DFT results

HSE06 predicts that BaLaAgO$_2$ (Cmcm) (carriers: holes) has a HSE06 hole effective mass along the lightest direction of 0.19 mₑ, a HSE06-calculated hole mass m$_h$ along the highest-mass direction of 38.28 mₑ, an assured valence-band density of states effective mass at the HSE06 level of 0.79 mₑ, a hole Fermi surface complexity factor (HSE06) of 4.7, an assured hole Fermi surface complexity factor (HSE06) of 3.8 and a minimum vertical separation between the two highest valence bands near the VBM (HSE06) of 2.17 eV.

HSE06 gives GeSe (germanium(II) selenide) (R$\bar{3}$m) (carriers: holes) a HSE06 hole effective mass along the lightest direction of 0.34 mₑ, a HSE06-calculated hole mass m$_h$ along the highest-mass direction of 0.63 mₑ, a m*$_{DOS}$,h (HSE06) of 0.98 mₑ, an assured valence-band density of states effective mass at the HSE06 level of 0.98 mₑ, a hole Fermi surface complexity factor (HSE06) of 2.8 and an assured hole Fermi surface complexity factor (HSE06) of 2.8.